Crystal & Symmetry & System & Theory & Remark & Result \\
\hline
dibismuth triselenide & C2/m & - & r²SCAN + spin-orbit coupling & The undoped crystal's own electrons and holes change the coefficient by 10 μV/K or more up to 10¹⁹ per cm³ at 600 K and up to 10²⁰ at 900 K, and the second set's often at heavier doping and lower temperature too. Those values, of which some even have their sign reversed, hang on the gap, and on giving electrons and holes the same relaxation time. r2SCAN usually makes a gap too narrow. HSE06 gives these bands a gap of 0.57 eV & undoped thermopower at 300 K with ∇T along the direction of best electrical conduction -545 μV K⁻¹; undoped thermopower at 600 K with ∇T along the direction of best electrical conduction -247 μV K⁻¹; undoped thermopower at 900 K with ∇T along the direction of best electrical conduction -138 μV K⁻¹; undoped Seebeck coefficient along the second-best conducting direction at 300 K -310 μV K⁻¹; undoped Seebeck coefficient along the second-best conducting direction at 600 K -212 μV K⁻¹; undoped Seebeck coefficient along the second-best conducting direction at 900 K -179 μV K⁻¹ \\
CrSnSbO6 & P42nm & - & hybrid DFT (HSE06) & - & largest absolute integrated magnetization in any Cr atomic sphere 2.48 μ_B \\
MgPuRbSe3 & Cmcm & - & r²SCAN+rVV10 & - & formation energy per atom -1.7 eV per atom \\
lanthanum monobismuthide & P4/mmm & at p = 3 GPa & DFT (LDA) & doubtful & avg. Fermi velocity vF 3.606 10⁵ m/s \\